First-principles data

compound, symmetry, case, functional, work function [eV]
MoPtPdNi, P4mm, "(110) surface, 5.7 Å film", r2SCAN+rVV10, 5.0
NdPtSn, "P-62m, no. 189", "(0001) surface plane, terminated by Nd3Pt over Pt2Sn3", r2SCAN, 3.0
Ni7PdGe8, "P-1, no. 2", "(-111) surface plane, non-spin-polarized", r2SCAN, 4.6
TiVMoCo, "P4mm, no. 99", "(110) surface plane, film 8.5 angstroms in thickness", LDA, 4.7
ordered Zr0.75Ti0.25N, "Pm-3m, no. 221", "(100) surface plane, terminated by Zr2N2 over ZrTiN2", r2SCAN, 2.0
Ca5MgIn4, "P4/mmm, no. 123", "(100) surface plane, terminated by 5 Ca over MgIn4", r2SCAN, 2.7
ScRuGe, "P-62m, no. 189", "(11-20) surface plane, terminated by 2 Ru over 3 Ge", r2SCAN, 4.5
La2Co3, "Cmce, no. 64", "(010) surface plane, terminated by La over Co", r2SCAN, 2.6
Fe3PtNi2, "P4/mmm, no. 123", "(110) surface plane, film 3.6 angstroms in thickness", PBEsol, 4.9
Heusler Pd2MnIn, -, "(100) surface plane, terminated by 2 Pd over MnIn", r2SCAN, 4.7